{"compound": "cubic NiZnGaAl", "space_group": "F-43m, #216", "method": "PBEsol+DMFT", "electronic heat capacity coefficient γ [mJ/(mol K²)]": 5.236}
{"compound": "CsCl-type LiTl", "experiment": "formation enthalpy = -53.6 kJ/mol, or -0.278 eV/atom (β-brass type, 298 K)", "method": "r2SCAN", "energy above hull [meV/atom]": 0.0, "cohesive energy [eV/atom]": 2.08, "states at Fermi level [per eV per atom]": 0.33, "unenhanced Sommerfeld coefficient [mJ/(mol K²)]": 1.56, "density [g/cm³]": 8.57, "formation energy with spin-orbit coupling [eV/atom]": -0.296}